Task: estimate the MACE-MPA-0 (machine-learned potential) result for In3GaAl2N6 (No. 8).
Answer: volume of the conventional unit cell (Z = 2) 318.8 Å³

Task: estimate the PET-OMat-S (machine-learned potential) result for Ga3Al2P2As3 (No. 160).
Answer: volume of the conventional unit cell (hexagonal axes) 675.9 Å³ and number of atoms in the cell 30

Task: estimate the r2SCAN result for NaMnAs (No. 129).
Answer: volume of the conventional unit cell 122.9 Å³ and number of atoms in the cell 6

Q: What does r2SCAN+rVV10 give for RbSb (No. 14)?
A: The volume of the conventional unit cell (16 atoms) is 662.1 Å³.

Task: estimate the r2SCAN result for Ca3Sc2Ge3O12 (No. 230).
Answer: volume of the conventional unit cell 1958 Å³, number of formula units Z 8 and volume per atom 12.24 Å³

Q: What does r2SCAN+U give for SrCaMnF6 (No. 149)?
A: The volume of the conventional unit cell (9 atoms) is 140.2 Å³ and the volume per atom is 15.58 Å³.

Q: What does r2SCAN give for CdMnS2 (No. 164) (remark: not the ground state)?
A: The volume of the conventional unit cell is 76.43 Å³ and the number of formula units Z is 1.

Q: What does r2SCAN+U give for CaCo2O4 (Pmmn)?
A: The volume of the conventional unit cell is 299.0 Å³, the number of formula units Z is 4 and the volume per atom is 10.68 Å³.

Q: What does PBE+U give for Dy6Eu4Si17 (Imm2)?
A: The volume of the conventional unit cell (Z = 2) is 1139 Å³.

Q: What does GFN1-xTB (tight binding) give for In2GaAlAs4 (R3m)?
A: The volume of the conventional unit cell (hexagonal axes) is 589.8 Å³, the number of atoms in the cell is 24 and the volume per atom is 24.58 Å³.

Q: What does vdW-DF2 give for C (No. 69)?
A: The volume of the conventional unit cell is 74.00 Å³ and the number of atoms in the cell is 8.

Task: estimate the SevenNet-0 (machine-learned potential) result for Pd5Ag2Te (No. 107).
Answer: volume of the conventional unit cell 272.2 Å³ and number of atoms in the cell 16

Q: What does r2SCAN give for BeCdGeTe4 (No. 82)?
A: The volume of the conventional unit cell is 429.9 Å³ and the number of formula units Z is 2.

Q: What does r2SCAN+rVV10 give for Cs3AlBi2 (C2/m)?
A: The volume of the conventional unit cell is 1136 Å³ and the number of formula units Z is 4.

Task: estimate the rVV10 result for W2SnMoS8 (No. 156).
Answer: volume of the conventional unit cell (12 atoms) 235.8 Å³

Q: What does r2SCAN give for Ti3ZnGa2 (P4/mmm)?
A: The volume of the conventional unit cell is 92.94 Å³ and the number of atoms in the cell is 6.